Computed values

Within r2SCAN meta-GGA, orthorhombic CaCr₂S₄ (Imma, no. 74) is found to have a valence band edge splitting ΔE_v between spin channels of 0.13 eV and an opposite-spin conduction band edge above the CBM of 0.13 eV.
Within r2SCAN meta-GGA, rhombohedral Rb₂NiNp₃O₁₂ (R3̄m, no. 166) is found to have a magnetisation μ_0M of 0.11 T.
the (112̄0) trigonal MnFe₂Ni surface (P3m1, no. 156) (film 6.1 angstroms in thickness) was studied in HSE06 hybrid DFT, where its mean density of states in a window of roughly ±0.2 eV centred on E_F equals 0.277 states/eV per atom, its spin polarization around the Fermi energy equals -12.26 % and its maximum local spin moment equals 4.336 μ_B.
cubic Cs₃TbF₆ (Fm3̄m, no. 225) was studied in LDA (VWN), where its maximum local spin moment equals 5.876 μ_B.